{"compound": "HfPdCuGa2", "space_group": "#119", "system": "using the HfPdCuSi2 cell parameters", "method": "r2SCAN+SOC", "near-Fermi-level density of states (DOS, window half-width ≈ 0.2 eV) [states/eV per atom]": 0.580}
{"compound": "amorphous Si42Al34Sr24 oxide", "method": "r2SCAN+rVV10", "remark": "a learned potential made the glass", "mass per unit volume [g/cm3]": 3.08}